Calculated properties

Compound; Space group; System; Theory; Mode-averaged relative phonon linewidth ⟨Γ/ω⟩ (MLFF + BTE, 300 K) [%]
Cs3CuSiSe4; Cm; temperature: 300; Boltzmann equation in PET-MAD, on a structure that the potential relaxed and DFT didn't; 8.59